Calculated properties

Q: What does r2SCAN and r2SCAN+rVV10 give for AgZn2InTe4 [I-42m] (remark: signs depend on the cell's orientation)?
A: The 63 component of the linear electro-optic tensor r is -5.33 pm/V and the 41 component of the linear electro-optic tensor r is -5.30 pm/V.